Computed values

Within r2SCAN meta-GGA, the V-W-Rh compound V$_{2}$WRh$_{9}$ (R-3m) is found to have a total spin moment of 0.00 μB/formula unit.
the Co-Ni-Ru compound CoNi$_{2}$Ru (P3m1) was studied in DFT-LDA (remark: another spin order may be lower), where its magnetic moment equals 2.22 μB/formula unit.
cesium thallium manganese chloride (Cs$_{3}$TlMn$_{2}$Cl$_{8}$) (P-3m1) was studied in r²SCAN+U+rVV10, where its magnetic moment per formula unit equals 0.00 μB.
BCMo (P6$_{3}$mc) was studied in r2SCAN meta-GGA, where its magnetic moment equals 0.00 μB/formula unit.
CoCu5 (P2/m) was studied in HSE06 hybrid DFT (remark: another spin order may be lower), where its magnetic moment equals 2.21 μB/formula unit.
Within GGA-PBEsol, potassium rubidium chromium hydride (KRbCrH$_{5}$) (Pmmm) (remark: not the ground state) is found to have a magnetic moment per formula unit of 3.00 μB.
the La-Co-Zn compound La$_{4}$CoZn (P2$_{1}$/m) was studied in r2SCAN meta-GGA, where its total spin moment per formula unit equals 0.00 μB.
Within PBE+U, lithium chromium iron oxide (Li$_{3}$CrFe$_{2}$O$_{6}$) (C2/m) is found to have a net magnetic moment of 0.00 μB/formula unit.
Within r2SCAN meta-GGA, NiSnO$_{3}$ (nickel(II) stannate) (R3c) (remark: not the ground state) is found to have a total spin moment of 2.0 μB/formula unit.
Within r2SCAN meta-GGA, Bi2MgHgS5 (C2/m) is found to have a total spin moment of 0.00 μB per formula unit.
the Pd-Ru-Fe compound PdRuFe$_{4}$ (Cmme) was studied in r2SCAN meta-GGA (remark: another spin order may be lower), where its magnetic moment equals 12.71 μB per formula unit.
the V-Au compound VAu$_{2}$ (Cmcm) was studied in r2SCAN meta-GGA (remark: in its own antiferromagnetic order), where its total spin moment equals 0.00 μB/formula unit.
Within r2SCAN meta-GGA, the Zr-Co-In compound Zr$_{3}$Co$_{2}$In$_{2}$ (Cmmm) is found to have a total magnetic moment of 0.00 μB/formula unit.
hafnium vanadium nitride (HfV$_{2}$N$_{3}$) (P2/c) was studied in r2SCAN meta-GGA, where its total spin moment equals 0.00 μB per formula unit.
Within r2SCAN meta-GGA, TmTl3 (P4/mmm) (remark: 4f moments left out) is found to have a net magnetic moment of 0.00 μB per formula unit.
cesium nickel scandium telluride (CsNiScTe$_{3}$) (Cmcm) was studied in r2SCAN meta-GGA, where its total spin moment equals 0.00 μB/formula unit.
strontium manganese ruthenium phosphide (SrMnRuP$_{2}$) (I-4m2) was studied in r2SCAN meta-GGA (remark: not the ground state; doubtful: it relaxed to a cell whose proportions differ from the given one's by over 8%), where its net moment equals 2.38 μB/formula unit.
Within r²SCAN+rVV10, Al$_{2}$FeMgOs$_{2}$Ru$_{3}$Si$_{7}$ (P-1) is found to have a net magnetic moment of 0.00 μB per formula unit.
Within r2SCAN meta-GGA, the Ca-Co-In compound CaCo$_{4}$In$_{6}$ (I-42m) (remark: other calculations of this phase find no net moment) is found to have a total spin moment of 5.72 μB/formula unit.
Within r²SCAN+rVV10, the Co-Pt compound Co$_{2}$Pt (Cmcm) is found to have a magnetic moment of 4.18 μB per formula unit.
Within r2SCAN meta-GGA, GeO$_{4}$Si (P3$_{1}$21) is found to have a total magnetic moment of 0.00 μB/formula unit.
zirconium lead boride (Zr$_{5}$Pb$_{3}$B) (P6$_{3}$/mcm) was studied in r2SCAN meta-GGA, where its total magnetic moment equals 0.00 μB/formula unit.
francium copper fluoride (Fr$_{4}$Cu$_{3}$F$_{10}$) (C2/m) was studied in r2SCAN meta-GGA, where its magnetic moment equals 3.00 μB/formula unit.
calcium platinum iridium oxide (CaPtIrO$_{6}$) (P-31c) was studied in r2SCAN meta-GGA, where its total magnetic moment per formula unit equals 0.00 μB.
the Nb-Fe compound Nb$_{8}$Fe (I4/mmm) was studied in r2SCAN meta-GGA (remark: the magnetic order is undecided), where its magnetic moment equals 0.43 μB/formula unit.
Within r2SCAN meta-GGA, C15 EuPd$_{2}$ is found to have a total spin moment of 7.06 μB per formula unit.
Within r2SCAN meta-GGA, CaCu$_{3}$Ge$_{2}$O$_{12}$Rh$_{2}$ (Pn-3) is found to have a magnetic moment of 1.0 μB per formula unit.
Within r2SCAN meta-GGA, mercury beryllium telluride (HgBe$_{4}$Te$_{4}$) (R3m) is found to have a magnetic moment of 0.00 μB/formula unit.
rubidium chromium antimonide (RbCrSb) (P4/nmm) was studied in r²SCAN+rVV10, where its net moment equals 4.00 μB/formula unit.
C$_{2}$Hf$_{3}$N (P-3m1) was studied in r2SCAN meta-GGA, where its total magnetic moment equals 0.00 μB/formula unit.
Within r2SCAN meta-GGA, Na4Mn3CrS8 (C2/m) is found to have a net moment per formula unit of 1.01 μB.
Within HSE06 hybrid DFT, Lu3TaV7SiO24 (P1) (remark: the magnetic order is undecided) is found to have a net magnetic moment of 5.00 μB/formula unit.